Simulation summary

We ran r²SCAN on HfIrPt2 [P4/mmm] and found that its color coordinate L* is 75, its CIELAB a* is 5, its CIE 1976 b* coordinate is -6 and its CIE 1976 a,b chroma is 7. When YMgFe4 [F-43m] is calculated with r²SCAN, the color coordinate L* is 79, the CIELAB a* is 2, the CIE 1976 b* coordinate is 3 and the CIE 1976 a,b chroma is 3. When V4Al3 [I4/mmm] is calculated with r²SCAN, the color coordinate L* is 76, the CIELAB a* is 2, the CIE 1976 b* coordinate is -2 and the CIE 1976 a,b chroma is 3. We ran r²SCAN on Ti2VIr [P4_2/mmc] and found that its color coordinate L* is 84, its CIELAB a* is -1, its CIE 1976 b* coordinate is 8 and its CIE 1976 a,b chroma is 8.